CsSbS$_2$ (P2$_1$/c, monoclinic) / r²SCAN+rVV10 / magnetic moment: 0.00 μB/formula unit